Computed values

| Formula | Symmetry | Method | Cell volume V [Å³] | Number of formula units Z |
|---|---|---|---|---|
| Au1 Cs1 O2 | Cmcm | r²SCAN+rVV10 | 379.5 | 4 |